Ti3MoN4 (No. 187) | DFT-HSE06 | bulk modulus: 318 GPa
Li6Mn15O32 (P-1) | r2SCAN+U | bulk modulus: 118 GPa